First-principles data

Q: What does PET-OMat-S (machine-learned potential) give for tetragonal Br₂Cl₂Cs₂Pb (I4/mmm)?
A: The unit cell volume (Z = 2) is 602.6 Å³.

Q: What does PBE+U give for orthorhombic K₃Ni₂O₄ (Cmcm)?
A: The unit cell volume (36 atoms) is 601.6 Å³ and the volume per atom is 16.71 Å³.

Task: estimate the r²SCAN+SOC result for orthorhombic HfNb₅Pd₂ (Immm).
Answer: unit cell volume (Z = 2) 280.6 Å³

Task: estimate the r²SCAN+D3(BJ) result for Cu2SbPS8 (C2).
Answer: unit cell volume 590.0 Å³ and number of atoms in the cell 24

Q: What does PET-OMat-S (machine-learned potential) give for monoclinic CoCu₂Sn₄ (C2/m)?
A: The unit cell volume is 268.8 Å³, the number of formula units Z is 2 and the volume per atom is 19.20 Å³.

Q: What does r²SCAN+rVV10 give for monoclinic CaH₆N₂O₆P₂ (P2₁/c)?
A: The unit cell volume (Z = 2) is 324.4 Å³.

Task: estimate the GFN1-xTB (tight binding) result for tetragonal Al₂AsP (I-42d).
Answer: unit cell volume 343.0 Å³ and number of formula units Z 4

Q: What does rev-vdW-DF2+U give for tetragonal CdO₂Zn (P4/mmm)?
A: The unit cell volume is 46.23 Å³ and the number of formula units Z is 1.

Q: What does LAK give for cubic Fe₄LaSb₁₂ (Im-3)?
A: The unit cell volume is 860.9 Å³, the number of formula units Z is 2 and the volume per atom is 25.32 Å³.

Task: estimate the r²SCAN+rVV10 result for YCdInCl6 (P-31c).
Answer: unit cell volume 539.6 Å³, number of atoms in the cell 18 and volume per atom 29.98 Å³

Task: estimate the r²SCAN+U result for orthorhombic Ba₂MnO₂₄Sr₆Ti₇ (Cmm2).
Answer: unit cell volume 964.0 Å³ and number of formula units Z 2

Task: estimate the r²SCAN result for monoclinic Ge₂HfO₆ (C2/c).
Answer: unit cell volume (36 atoms) 504.4 Å³ and volume per atom 14.01 Å³

Q: What does PBEsol give for monoclinic Li₂MgSSe₃Si (Cm)?
A: The unit cell volume (Z = 2) is 355.1 Å³.

Task: estimate the PBEsol result for monoclinic Ge₂Sb₂Te₅ (Cm).
Answer: unit cell volume (18 atoms) 535.8 Å³

Q: What does LDA give for MgCdSe2 (R-3m)?
A: The unit cell volume (hexagonal axes) is 253.8 Å³, the number of atoms in the cell is 12 and the volume per atom is 21.15 Å³.

Task: estimate the PBEsol result for tetragonal AlMn₂Pd₃ (P4mm).
Answer: unit cell volume (Z = 1) 85.99 Å³ and volume per atom 14.33 Å³

Q: What does PET-OMat-S (machine-learned potential) give for trigonal HgSe₇TeZn₇ (P3m1)?
A: The unit cell volume is 403.4 Å³ and the number of formula units Z is 1.

Q: What does r²SCAN+rVV10 give for B3PS2 (R3m)?
A: The unit cell volume (hexagonal axes) is 234.5 Å³ and the number of atoms in the cell is 18.

Q: What does LDA give for monoclinic GeHf₃O₈ (P2/m)?
A: The unit cell volume is 137.5 Å³ and the number of atoms in the cell is 12.

Q: What does r²SCAN give for trigonal OPt₂ (P-3m1)?
A: The unit cell volume is 40.30 Å³ and the number of formula units Z is 1.

Task: estimate the r²SCAN result for Mn3Co2Ge5 (P21/m).
Answer: unit cell volume 639.2 Å³ and number of atoms in the cell 40

Q: What does PBEsol give for SnGe3 (C2/m)?
A: The unit cell volume is 411.8 Å³, the number of atoms in the cell is 16 and the volume per atom is 25.74 Å³.

Task: estimate the PBE result for Nb5Rh2Pt (Pmm2).
Answer: unit cell volume (Z = 1) 134.2 Å³ and volume per atom 16.77 Å³

Q: What does PET-OMat-S (machine-learned potential) give for MgLa2N2 (I4/mmm)?
A: The unit cell volume (10 atoms) is 196.1 Å³ and the volume per atom is 19.61 Å³.